Computed values

K2Pd2UTe4 (C2/m, No. 12) by r2SCAN+rVV10 => V$_{zz}$(K) -0.76 ×10²¹ V/m², potassium electric field gradient (EFG) asymmetry parameter 0.45, K quadrupolar coupling constant C$_Q$ (absolute value) 1.11 MHz, highest nuclear quadrupole resonance frequency of potassium 0.572 MHz
CaHgO2 (R-3m), electrons by r2SCAN with spin–orbit coupling => S (300 K, doping 1e+18 cm⁻³) -609 μV K⁻¹, S (300 K, doping 1e+19 cm⁻³) -413 μV K⁻¹, S (300 K, doping 1e+20 cm⁻³) -227 μV K⁻¹, S (300 K, doping 1e+21 cm⁻³) -76 μV K⁻¹
tetragonal HfGeSe (P4/nmm) by r2SCAN => imaginary dielectric function ε$_2$ (interband only) at 0.5 eV 33, imaginary dielectric function ε$_2$ (interband only) at 0.75 eV 7.8, imaginary dielectric function ε$_2$ (interband only) at 1 eV 7.5, imaginary dielectric function ε$_2$ (interband only) at 1.25 eV 11, imaginary dielectric function ε$_2$ (interband only) at 1.5 eV 11, imaginary dielectric function ε$_2$ (interband only) at 2 eV 10
monoclinic Sc$_2$AlGe (P2$_1$/m) by r2SCAN => free-carrier plasma frequency 3.18 eV, RMS Fermi velocity 3.58 ×10⁵ m/s, resistivity–mean free path product (ρλ) 18.1 ×10⁻¹⁶ Ω m², lowest Drude plasma frequency 1.85 eV, plasma frequency along the direction where it is highest 4.47 eV, ρλ along the most favorable axis 9.51 ×10⁻¹⁶ Ω m²
monoclinic NiPt$_2$F$_8$ (C2/m) by r2SCAN+U => Ni 3d electron count per atom (filled states) 8.1, occupied Ni 3d band centre relative to the VBM -2.46 eV, Pt 5d electron count per atom (filled states) 7.8, occupied Pt 5d band centre relative to the VBM -2.36 eV, F 2p electron count per atom (filled states) 5.6, occupied F 2p band centre relative to the VBM -4.09 eV
InGaI2 (R-3m) by r2SCAN+rVV10 => in-plane (ab) electron effective mass 0.29 m0, effective electron mass in the c direction 0.27 m0
CrO3 (Ama2), holes by HSE06 with spin–orbit coupling => S (600 K, doping 1e+18 cm⁻³) 802 μV K⁻¹, S (600 K, doping 1e+19 cm⁻³) 603 μV K⁻¹, S (600 K, doping 1e+20 cm⁻³) 405 μV K⁻¹, S (600 K, doping 1e+21 cm⁻³) 209 μV K⁻¹
cubic Li$_3$Ga (Fm$\bar{3}$m), -2.4% biaxial strain in the (110) plane by HSE06 => min. optical phonon freq. at Γ (imag. as negative) 208.8 cm^-1